According to the RPA on formation and cohesion (on r2SCAN's orbitals), YHfNi₂Si₂ (P-6m2, no. 187) has a RPA-calculated E_form of -0.81 eV atom⁻¹ and a cohesive energy E_coh from ACFDT-RPA of 5.49 eV atom⁻¹.

According to the RPA on formation and cohesion (on r2SCAN's orbitals), Ti2InN (P63/mmc) (remark: from hcp Ti and fcc In) has a RPA-calculated E_form of -1.093 eV atom⁻¹.

According to the RPA on formation and cohesion (on r2SCAN's orbitals), chalcopyrite magnesium silicon arsenide has a RPA-calculated E_form of -0.41 eV atom⁻¹.

According to the RPA on formation and cohesion (on r2SCAN's orbitals), Mn₂FeGa₃ (P4/mmm, no. 123) (remark: from α-Mn) has a RPA-calculated E_form of -0.193 eV atom⁻¹.

According to the RPA on formation and cohesion (on r2SCAN's orbitals), Na6TeO6 (P21/c) has a RPA-calculated E_form of -1.68 eV atom⁻¹ and a cohesive energy E_coh from ACFDT-RPA of 3.45 eV atom⁻¹.

At the the RPA on formation and cohesion (on r2SCAN's orbitals) level, cobalt phosphoselenide (CoPSe) (Pmn2₁, no. 31) (remark: from ferromagnetic hcp Co) shows a RPA-calculated E_form of -0.47 eV atom⁻¹.

According to the RPA on formation and cohesion (on r2SCAN's orbitals), CaZr₃P₄ (R-3m, no. 166) (remark: from hcp Zr) has a RPA-calculated E_form of -1.43 eV atom⁻¹.

According to the RPA on formation and cohesion (on r2SCAN's orbitals), L12 trinickel silicide has a RPA-calculated E_form of -0.38 eV atom⁻¹ and a cohesive energy E_coh from ACFDT-RPA of 4.69 eV atom⁻¹. In experiments on Ni3Si (Pm-3m), the formation enthalpy is -148.5 kJ/mol (L12).

According to the RPA on formation and cohesion (on r2SCAN's orbitals), RaCoF₆ (R-3m, no. 166) (remark: from ferromagnetic hcp Co and F2 molecules) has a RPA-calculated E_form of -2.63 eV atom⁻¹.

According to the RPA on formation and cohesion (on r2SCAN's orbitals), Be3As2 (I-42d) has a RPA-calculated E_form of -0.20 eV atom⁻¹ and a cohesive energy E_coh from ACFDT-RPA of 3.25 eV atom⁻¹.

According to the RPA on formation and cohesion (on r2SCAN's orbitals), TaCoNi₂ (Amm2, no. 38) (remark: from ferromagnetic hcp Co) has a RPA-calculated E_form of -0.25 eV atom⁻¹.